1. Sr$_{2}$Ca(BO$_{3}$)$_{2}$ (space group C2/m): HSE06 hybrid DFT ΔH$_{f}$ -2.96 eV/atom
2. Ta4Co3Ru5Al4 (space group P-43m): r2SCAN meta-GGA ΔH$_{f}$ -0.66 eV/atom
3. Sc2H2FBr3 (space group P3m1): PET-MAD-S 1.6+D3(BJ) (machine-learned potential) ΔH$_{f}$ -1.96 eV/atom
4. Ta$_{2}$CrMn (space group P4/mmm): SevenNet-0 (machine-learned potential) ΔH$_{f}$ -0.19 eV/atom
5. InAl$_{2}$SnSe$_{6}$ (space group C2/c): r2SCAN+rVV10 ΔH$_{f}$ -0.71 eV/atom
6. VMn4Co10Ge5 (space group R-3m): r2SCAN meta-GGA ΔH$_{f}$ -0.28 eV/atom
7. PtAuAl4 (space group P4/mmm): r2SCAN meta-GGA ΔH$_{f}$ -0.73 eV/atom
8. Ni$_{2}$AgCu$_{5}$ (space group C2/m): PET-OMat-S (machine-learned potential) ΔH$_{f}$ 0.07 eV/atom
9. Ti$_{4}$InO$_{3}$ (space group P6$_{3}$/mmc): DFT (PBEsol) ΔH$_{f}$ -1.95 eV/atom
10. Ti$_{4}$ZrS$_{5}$Se$_{5}$ (space group P3m1): r2SCAN meta-GGA (remark: doubtful: it includes the strain energy of another functional's geometry) ΔH$_{f}$ -1.45 eV/atom
11. MnOsAl (space group P4/nmm): MACE-MPA-0 (machine-learned potential) ΔH$_{f}$ -0.22 eV/atom
12. MgBe$_{3}$Po$_{4}$ (space group P$\bar{4}$3m): LAK (remark: doubtful: it includes the strain energy of another functional's geometry) ΔH$_{f}$ -0.10 eV/atom
13. InGeTe$_{3}$ (space group R$\bar{3}$): HSE06 hybrid DFT ΔH$_{f}$ -0.27 eV/atom
14. K2ZnSn2Se6 (space group P4/ncc): optB88-vdW ΔH$_{f}$ -0.75 eV/atom
15. Fe$_{4}$O$_{5}$F$_{3}$ (space group P$\bar{1}$): r2SCAN+U ΔH$_{f}$ -1.86 eV/atom
16. Bi$_{2}$Cd$_{2}$O$_{7}$ (space group Fd$\bar{3}$m): r2SCAN meta-GGA ΔH$_{f}$ -1.03 eV/atom